With MACE-MPA-0+D3(BJ) (machine-learned potential), we obtain for monoclinic BiSb3Se3Te3 [Cm, No. 8] a conventional cell volume of 588.5 Å³ and a number of atoms in the cell of 20.
Calculations on BaLaScRuSiO3 [P4/nmm] with PBEsol yield a conventional cell volume of 259.8 Å³, a number of atoms in the cell of 16 and a volume per atom of 16.24 Å³.
Calculations on CePO4 [P21/c] with vdW-DF-cx yield a conventional cell volume (Z = 4) of 298.3 Å³ and a volume per atom of 12.43 Å³.
With r2SCAN, we obtain for LaMgAg2 [R-3m] a conventional cell volume (hexagonal axes, Z = 3) of 288.2 Å³.
With PBEsol, we obtain for hexagonal NaGaO2 (sodium gallium oxide) [P6_3/mmc, No. 194] a conventional cell volume of 98.86 Å³ and a number of formula units Z of 2.
With LDA, we obtain for trigonal HfSnPtSe6 (hafnium tin platinum selenide) [P3m1, No. 156] a conventional cell volume of 205.1 Å³ and a number of formula units Z of 1.
With MACE-MPA-0 (machine-learned potential), we obtain for hexagonal Eu4Ag3InAs4 (europium silver indium arsenide) [P-6m2, No. 187] a conventional cell volume (12 atoms) of 300.2 Å³ and a volume per atom of 25.01 Å³.
With r2SCAN+rVV10, we obtain for triclinic C12H18O2S [P-1, No. 2] a conventional cell volume (66 atoms) of 539.9 Å³.
Calculations on tetragonal Cu-Ag-Au compound CuAgAu2 [P4/mmm, No. 123] with r2SCAN yield a conventional cell volume of 63.80 Å³ and a number of atoms in the cell of 4.
With PBE, we obtain for β-NiAl a conventional cell volume of 24.23 Å³, a number of formula units Z of 1 and a volume per atom of 12.12 Å³.
Calculations on trigonal CuAl2SbO6 [P3, No. 143] with r2SCAN+rVV10 yield a conventional cell volume of 600.0 Å³ and a number of formula units Z of 6.
With r2SCAN+rVV10, we obtain for trigonal Cs2LaGdS4 (cesium lanthanum gadolinium sulfide) [P-3m1, No. 164] a conventional cell volume (8 atoms) of 245.8 Å³.